{"compound": "Cu2CdSiS4", "space_group": "No. 40", "method": "PBEsol+D3", "density of states within about 0.4 eV of the Fermi energy [states/eV per atom]": 0.236}
{"compound": "Cu2HgSnTeSe3", "space_group": "Cm", "method": "r2SCAN+rVV10", "solar absorptivity of the opaque material [%]": 66, "visible light transmittance of a 10 nm film [%]": 50, "width of the hyperbolic region [eV]": 0.00, "average interband ε₂ between 800 and 2500 nm": 7.6}
{"compound": "ScPd6Pb", "space_group": "No. 123", "method": "r2SCAN", "worst-axis resistivity scaling figure of merit ρ0 × λ [×10⁻¹⁶ Ω m²]": 23.0}
{"compound": "NiRuSi", "space_group": "No. 62", "method": "r2SCAN", "unscreened plasma frequency [eV]": 2.43, "vF,rms [×10⁵ m/s]": 2.05, "interconnect figure of merit ρλ [×10⁻¹⁶ Ω m²]": 17.9, "minimum plasma frequency [eV]": 2.38, "maximum Drude plasma frequency [eV]": 2.49, "ρ × λ (best axis) [×10⁻¹⁶ Ω m²]": 16.8}
{"compound": "C10H16N10S2Zn", "space_group": "C2/c", "method": "r2SCAN+rVV10", "effective mass of electrons [m_e]": 11.00}
{"compound": "VRh2Pt4", "space_group": "C2/m", "method": "r2SCAN", "number of 3d electrons per vanadium atom in filled states": 3.7, "DOS-weighted average of E − EF over occupied V 3d states [eV]": -2.41, "number of 4d electrons per rhodium atom in filled states": 8.2, "DOS-weighted average of E − EF over occupied Rh 4d states [eV]": -2.95, "number of 5d electrons per platinum atom in filled states": 8.9, "DOS-weighted average of E − EF over occupied Pt 5d states [eV]": -3.80}
{"compound": "Hf3Zr2Co2", "space_group": "No. 12", "method": "r2SCAN", "elastic constant C11 [GPa]": 184, "elastic constant C12 [GPa]": 78.1, "elastic constant C13 [GPa]": 85.8, "elastic constant C22 [GPa]": 189, "elastic constant C23 [GPa]": 80.1, "elastic constant C33 [GPa]": 185}
{"compound": "CaCdCoF6", "space_group": "P-31c", "method": "HSE06", "theoretical smallest valence-to-conduction band separation at the same k-point [eV]": 4.40}